When CoSb2O3Cl2 (P-1, no. 2) is calculated with r2SCAN+U+rVV10, the AFM ordering temperature (T_N) is 5.3 K, the magnetic ordering temperature in the mean-field approximation is 15 K, the Weiss temperature is -15 K, the magnon bandwidth W is 2.7 meV and the spin-wave velocity along the fastest direction is 2.0 km/s.

We ran DFT (r2SCAN) on amorphous Si20.7B11.7Mg5.3O58.6N3.7 (remark: a learned potential made the glass) and found that its low-frequency dielectric constant is 4.671.